Simulation summary

PN2H (P2/c, monoclinic) was studied in DFT-r2SCAN, where its C11 equals 128 GPa, its C12 equals 14.6 GPa, its C13 equals 1.7 GPa, its C22 equals 195 GPa, its C23 equals 12.2 GPa and its C33 equals 182 GPa.
C4H14Al2N2O10P2 (P21/c) was studied in r²SCAN+rVV10, where its C44 equals 28.3 GPa, its C55 equals 27.8 GPa, its C66 equals 28.6 GPa, its C15 equals 13.1 GPa, its C25 equals 5.9 GPa and its C35 equals 25.2 GPa.
HfZrPt (P4/mmm, tetragonal) was studied in DFT-r2SCAN, where its C11 equals 255 GPa, its C12 equals 111 GPa, its C13 equals 122 GPa, its C33 equals 177 GPa, its C44 equals 78.3 GPa and its C66 equals 63.7 GPa.
Within r²SCAN+rVV10, SrCaTe2 (P63/mmc) is found to have a C11 of 64.3 GPa, a C12 of 23.8 GPa, a C13 of 23.4 GPa, a C33 of 75.1 GPa and a C44 of 25.2 GPa.